Formula	Space group	Theory	Result
AlCuTe2	Pm, no. 6	rVV10	conventional cell volume 108.1 Å³; number of atoms in the cell 4; volume per atom 27.03 Å³
Ir2NaP2	I4/mmm, no. 139	r2SCAN	conventional cell volume (10 atoms) 182.7 Å³; volume per atom 18.27 Å³
Au4Pd2La	I4/mmm, no. 139	r2SCAN+SOC	conventional cell volume (Z = 2) 266.7 Å³; volume per atom 19.05 Å³
Zr2InB2	Cmmm	r2SCAN+SOC	conventional cell volume (10 atoms) 153.4 Å³
InSc3N4	Cmmm, no. 65	PET-MAD-S 1.6+D3(BJ) (machine-learned potential)	conventional cell volume 184.1 Å³; number of atoms in the cell 16
AgMg3	P63/mmc, no. 194	r2SCAN	conventional cell volume (Z = 2) 157.5 Å³
Sn2Na2Se3	P21/c, no. 14	r2SCAN+rVV10	conventional cell volume 754.9 Å³; number of formula units Z 4
Mg2GeO4	P-3m1, no. 164	PBE	conventional cell volume 159.1 Å³; number of formula units Z 2
Al6PSb3As2	Pm, no. 6	PBEsol	conventional cell volume (Z = 1) 306.1 Å³; volume per atom 25.51 Å³
SrSi2	R-3m, no. 166	PBEsol	conventional cell volume (hexagonal axes) 218.3 Å³; number of atoms in the cell 9; volume per atom 24.25 Å³
UKF6	R-3, no. 148	PBEsol	conventional cell volume (hexagonal axes, 24 atoms) 403.7 Å³
MgCd3ZnTe5	R3m	r2SCAN	conventional cell volume (hexagonal axes) 1007 Å³; number of formula units Z 3